Computed values

According to r2SCAN, ordered PtSe0.25S0.75 in No. 115 (temp. 600 K) has a lattice thermal conductivity (k_L) of 20 W/m·K, a monoisotopic lattice thermal conductivity of 20 W/m·K, a lattice thermal conductivity κ_L for 100 nm grains of 11 W/m·K, a thermal diffusivity due to phonons of 9.7 mm²/s, an isochoric heat capacity Cv of 2.07 MJ/(m³ K) and an anharmonic linewidth/frequency (heat-capacity-weighted, %) of 0.66. According to r2SCAN, Mn11Pd21 in No. 123 (temp. 300 K) (remark: metallic, and in good metals electrons carry most of the heat; the lattice part leaves out scattering by electrons, so may be too high) has a lattice thermal conductivity (k_L) of 4.1 W/m·K, a monoisotopic lattice thermal conductivity of 4.2 W/m·K, a lattice thermal conductivity κ_L for 100 nm grains of 3.3 W/m·K, a thermal diffusivity due to phonons of 1.5 mm²/s, an isochoric heat capacity Cv of 2.66 MJ/(m³ K) and an anharmonic linewidth/frequency (heat-capacity-weighted, %) of 1.7. According to r2SCAN, SnW2O8 in P2/c (at 300 K) has a lattice thermal conductivity (k_L) of 9.0 W/m·K, a monoisotopic lattice thermal conductivity of 9.1 W/m·K, a lattice thermal conductivity κ_L for 100 nm grains of 4.8 W/m·K, a thermal diffusivity due to phonons of 3.7 mm²/s, an isochoric heat capacity Cv of 2.41 MJ/(m³ K) and an anharmonic linewidth/frequency (heat-capacity-weighted, %) of 1.4. At the r2SCAN level, sodalite-type Li4Be3(AsO4)3Cl (temp. 600 K) shows a lattice thermal conductivity (k_L) of 6.1 W/m·K, a monoisotopic lattice thermal conductivity of 6.2 W/m·K, a lattice thermal conductivity κ_L for 100 nm grains of 3.8 W/m·K, a thermal diffusivity due to phonons of 2.0 mm²/s, an isochoric heat capacity Cv of 3.02 MJ/(m³ K) and an anharmonic linewidth/frequency (heat-capacity-weighted, %) of 2.8.